Simulation summary

Task: estimate the r2SCAN+U result for Mn13Al4Sb2Si2O28 [C2/m].
Answer: elastic constant C11 249 GPa, elastic constant C12 131 GPa, elastic constant C13 88.2 GPa, elastic constant C22 242 GPa, elastic constant C23 99.8 GPa and elastic constant C33 186 GPa

Task: estimate the r2SCAN with spin–orbit coupling result for CsRbTiTe₃ [C2/m].
Answer: energy separation of the spin-split valence bands 0.00 meV, valence-band spin-splitting constant 0.00 eV Å, SOC-induced conduction-band spin splitting 0.00 meV and spin-splitting strength α in the conduction band 0.00 eV Å

Task: estimate the PBEsol+U result for Ce₃CoAlS₇ [P6₃] (remark: without LO-TO splitting).
Answer: ω_max(Γ) 471 1/cm

Q: What does r2SCAN+rVV10 give for TlLuTe₂ [R3̄m] (remark: without LO-TO splitting)?
A: The ω_max(Γ) is 141 1/cm.

Q: What does HSE06 give for Cs2CuBrCl6 [I4/mmm]?
A: The calculated electronic band gap is 1.37 eV.

Q: What does r2SCAN+rVV10 give for C₅H₄BrNO₃ [Pna2₁]?
A: The 2p-projected electron count per C site in the occupied bands is 2.6, the occupied C 2p band centre relative to the VBM is -4.72 eV, the 1s-projected electron count per H site in the occupied bands is 0.7, the occupied H 1s band centre relative to the VBM is -5.90 eV, the 2p-projected electron count per O site in the occupied bands is 4.3 and the occupied O 2p band centre relative to the VBM is -3.88 eV.

Task: estimate the r2SCAN result for Ir₂HfIn [I4/mmm].
Answer: reflectance (λ = 450 nm) 50 %, reflectance (λ = 550 nm) 46 %, reflectance (λ = 633 nm) 55 % and reflectance (λ = 650 nm) 57 %

Task: estimate the r2SCAN result for laffittite (AgHgAsS₃).
Answer: lattice vibrational free energy at 50 K 29 meV/atom, lattice vibrational free energy at 100 K 22 meV/atom, lattice vibrational free energy at 298 K -39 meV/atom, lattice vibrational free energy at 600 K -192 meV/atom and lattice vibrational free energy at 1000 K -454 meV/atom

Task: estimate the r2SCAN result for NaCl-type neodymium mononitride.
Answer: length of lattice vector a 5.161 Å
In experiments on it, a = 5.132 Å (B1).

Task: estimate the r2SCAN+rVV10 result for CdIn2Se4 [I-42m].
Answer: 4d-projected electron count per Cd site in the occupied bands 10, occupied Cd 4d band centre relative to the VBM -7.89 eV, 5s-projected electron count per In site in the occupied bands 1.0, occupied In 5s band centre relative to the VBM -5.84 eV, 5p-projected electron count per In site in the occupied bands 1.6 and 4p-projected electron count per Se site in the occupied bands 4.7

Q: What does HSE06 with spin–orbit coupling give for holes in CaScAlSiO6 [C2] (remark: The holes are so heavy that they may hop rather than move in bands, which the calculation assumes)?
A: The (PF/τ)_max (300 K) is 5.6 ×10¹⁰ W/(m K² s), the (PF/τ)_max (600 K) is 5.4 ×10¹⁰ W/(m K² s) and the (PF/τ)_max (900 K) is 5.2 ×10¹⁰ W/(m K² s).

Task: estimate the r2SCAN result for Sr₃Sc₂O₇ [I4/mmm] (remark: the magnetic order is undecided).
Answer: magnetic moment 0.17 μ_B/atom